Simulation summary

Compound	Symmetry	Method	Result
ScInGe	F4̄3m, #216	DFT-PBE	unit cell volume 302.8 Å³; number of atoms in the cell 12
ZrRuS	F4̄3m, #216	DFT-r2SCAN	unit-cell volume 209.5 Å³; number of formula units Z 4; volume per atom 17.46 Å³
Ta2WCo9	R3m	PET-OMat-S (machine-learned potential)	cell volume V (hexagonal axes, Z = 3) 426.4 Å³; volume per atom 11.84 Å³
TiTaSi4	F222	DFT-PBE	volume of the unit cell 346.3 Å³; number of atoms in the cell 24
YPt₃P	P4mm, #99	r2SCAN+SOC	conventional cell volume 86.43 Å³; number of atoms in the cell 5
CsSbSe₂	P2₁/c, #14	r2SCAN+rVV10	unit cell volume 562.7 Å³; number of atoms in the cell 16; volume per atom 35.17 Å³
Li₂CdSiSeTe₃	Cm, #8	r2SCAN0+SOC	volume of the unit cell 454.7 Å³; number of atoms in the cell 16; volume per atom 28.42 Å³
Sm₂DyYN₄	P2/m, #10	DFT-r2SCAN	volume of the unit cell (8 atoms) 123.0 Å³
Pt₅Sb₂	Cmcm, #63	DFT-r2SCAN	cell volume (Z = 4) 506.5 Å³; volume per atom 18.09 Å³
ordered In₀.₅Ga₀.₅O	R3̄m, #166	DFT-r2SCAN	volume of the conventional unit cell (hexagonal axes, 12 atoms) 151.9 Å³
K₃Mn₂O₈	P2₁/m, #11	DFT-HSE06	unit cell volume (Z = 2) 422.8 Å³; volume per atom 16.26 Å³
Rb₂Y₃BO₄N₂	R3̄m, #166	r2SCAN0	unit cell volume (hexagonal axes, Z = 3) 572.8 Å³; volume per atom 15.91 Å³
PbHg₆Cd₁₁Se₆S₁₂	P1, #1	r2SCAN+rVV10	volume of the unit cell (Z = 1) 959.8 Å³; volume per atom 26.66 Å³
TiCoBe₂Ge	I4/mmm, #139	DFT-r2SCAN	unit cell volume 229.6 Å³; number of formula units Z 4
ordered Cd₀.₅Zn₀.₅Se	P3m1, #156	Stillinger-Weber (force field)	unit cell volume 300.9 Å³; number of atoms in the cell 12
Ge₂O₃Cl₂	Ccc2, #37	r2SCAN+D4	cell volume V (28 atoms) 622.4 Å³
TeOH₂	Pca2₁, #29	rVV10	volume of the unit cell (Z = 4) 215.0 Å³
ordered ZrSe₁.₂₅S₀.₇₅	P1, #1	r2SCAN+D3(BJ)	unit-cell volume (12 atoms) 263.4 Å³
B2 HfIr	-	DFT-r2SCAN	unit cell volume (Z = 1) 34.88 Å³
Ba₃Ti₃O₆(BO₃)₂	P31m, #157	DFT-r2SCAN	unit cell volume (20 atoms) 258.0 Å³
AlTa₃N₆	C2/m, #12	r2SCAN+rVV10	conventional cell volume (Z = 12) 1456 Å³
CaPd₆Bi	P4/mmm, #123	DFT-r2SCAN	cell volume V 274.4 Å³; number of atoms in the cell 16
Cd5Se4Te	I-4m2	PET-OMAD-S (machine-learned potential)	conventional cell volume 586.1 Å³; number of atoms in the cell 20
CsKMg₂As₂	P4mm, #99	DFT-HSE06	cell volume V 178.5 Å³; number of formula units Z 1